DFT results

Crystal; Symmetry; Functional; Maximum electromechanical coupling coefficient k_t² [%]; d33,max [pC/N]; Piezoelectric coefficient e33 along the direction of its maximum [C/m2]; Largest thin-film transverse piezoelectric coefficient e31,f [C/m2]; Highest longitudinal piezoelectric g constant [mV m/N]; max. harvester FoM e31,f²/ε [GPa]
orthorhombic Er3GaS6; #36; r2SCAN+rVV10; 0.1; 1.3; 0.12; 0.18; 11.7; 0.3